Simulation summary

Calculations on cubic Na3Sb (space group Fm-3m) with LDA yield a unit cell volume (Z = 4) of 391.9 Å³.